Simulation summary

- Sb4Se3 in R-3m: r2SCAN+rVV10 vibrational entropy (50 K) 59.5 J/(mol K), vibrational entropy (100 K) 142.1 J/(mol K), vibrational entropy (200 K) 249.9 J/(mol K), vibrational entropy (298 K) 317.1 J/(mol K), vibrational entropy (600 K) 437.5 J/(mol K), vibrational entropy (1000 K) 526.4 J/(mol K)
- YNi2Al2 in P4/nmm: DFT-r2SCAN energy above hull 56 meV/atom, cohesive energy 4.71 eV/atom, states at Fermi level 0.74 per eV per atom, unenhanced Sommerfeld coefficient 8.70 mJ/(mol K²), density 5.32 g/cm³
- Ba3MnSn2O9 in P-3m1: r2SCAN+U isochoric heat capacity (50 K) 50 J/(mol K), isochoric heat capacity (100 K) 144 J/(mol K), isochoric heat capacity (200 K) 258 J/(mol K), isochoric heat capacity (298 K) 309 J/(mol K), isochoric heat capacity (600 K) 354 J/(mol K), isochoric heat capacity (1000 K) 368 J/(mol K)
- AgCu3Mn4O12 in Im-3: r2SCAN+U energy above hull 53 meV/atom, states at Fermi level 0.30 per eV per atom, unenhanced Sommerfeld coefficient 14.2 mJ/(mol K²), density 6.30 g/cm³
- triiron aluminide (Fe3Al) in I4/mmm: DFT-r2SCAN energy above hull 30 meV/atom, cohesive energy 4.55 eV/atom, states at Fermi level 0.51 per eV per atom, unenhanced Sommerfeld coefficient 4.84 mJ/(mol K²), density 6.64 g/cm³ [experiment: Fe3Al (DO3, Fm-3m): density 6720 kg/m³ (nominal Fe3Al, alloy listed with about 2.5 wt% Cr and 1 wt% Nb)]
- HfMoN2 in Pnma: DFT-r2SCAN energy above hull 15 meV/atom, cohesive energy 6.65 eV/atom, states at Fermi level 0.25 per eV per atom, unenhanced Sommerfeld coefficient 2.40 mJ/(mol K²), density 11.59 g/cm³, formation energy with spin-orbit coupling -1.255 eV/atom
- Y3Cu2CmO8 in P4mm: DFT-r2SCAN energy above hull 26 meV/atom, cohesive energy 6.23 eV/atom, states at Fermi level 0.10 per eV per atom, unenhanced Sommerfeld coefficient 0.28 ×10⁻⁴ k_B/K per atom, density 7.27 g/cm³, net moment 0.00 μB per formula unit
- Y2Nb2C3 in C2/m: DFT-r2SCAN energy above hull 5 meV/atom, cohesive energy 6.85 eV/atom, states at Fermi level 0.42 per eV per atom, unenhanced Sommerfeld coefficient 6.93 mJ/(mol K²), density 6.04 g/cm³